Q: What does DFT (r2SCAN) give for La2PdZn (space group P21/m)?
A: The nearest-neighbour bond length d(Pd–Zn) is 2.83 angstrom and the nearest-neighbour bond length d(La–Pd) is 2.95 angstrom.

Task: estimate the DFT (r2SCAN) result for RhCuGe (space group P4/nmm).
Answer: principal EFG component Vzz at the Rh site -0.20 ×10²¹ V/m², Rh-site field-gradient asymmetry parameter 0.00, principal EFG component Vzz at the Cu site 0.52 ×10²¹ V/m², Cu-site field-gradient asymmetry parameter 0.00, absolute value of the nuclear quadrupole coupling constant of copper 2.75 MHz and highest Cu NQR frequency 1.38 MHz

Q: What does HSE06+SOC give for HgCdTe2 (space group Pmn21)?
A: The S_undoped(300 K) with DOS scattering is -758 μV K⁻¹, the S_undoped(600 K) with DOS scattering is -366 μV K⁻¹ and the S_undoped(900 K) with DOS scattering is -238 μV K⁻¹.

Q: What does DFT (r2SCAN) give for La3Pt4Ge4 (space group Immm)?
A: The absorptive part of the interband relative permittivity at 0.5 eV is 54, the absorptive part of the interband relative permittivity at 0.75 eV is 35, the absorptive part of the interband relative permittivity at 1 eV is 23, the absorptive part of the interband relative permittivity at 1.25 eV is 18, the absorptive part of the interband relative permittivity at 1.5 eV is 14 and the absorptive part of the interband relative permittivity at 2 eV is 11.

Q: What does MACE-MPA-0 (machine-learned potential) give for Mg3Au4Ga (space group P4/mmm)?
A: The formation energy is -0.49 eV/atom.

Task: estimate the r2SCAN+rVV10 with HSE06 band edges result for a vacant S site in arsenic(II) sulfide (space group Pbcn) (8d site (0.11, 0.39, 0.54), growth conditions most favorable to the defect).
Answer: energy of formation for net charge 0 with the electron chemical potential at the VBM 0.52 eV and energy of formation for net charge -2 with the electron chemical potential at the VBM 3.26 eV

Q: What does r2SCAN shifted to the HSE06 gap give for CeYS3 (space group Pnma)?
A: The a-axis refractive index at 589 nm is 2.61, the refractive index n along [010] at λ = 589 nm is 2.51 and the c-axis refractive index at 589 nm is 2.59.

Q: What does MACE-MPA-0 (machine-learned potential) give for a neutral vacant Nb site in Hf3Zr3Nb2N8 (space group C2/m) (48-atom cell, μi = μi(pure element))?
A: The defect formation energy is 1.08 eV.